Fe1 La2 Li1 O6 in R-3 by HSE06 → calculated minimum direct band gap 2.88 eV, theoretical density 6.48 g/cm^3, decomposition energy (negative if stable) 26 meV/atom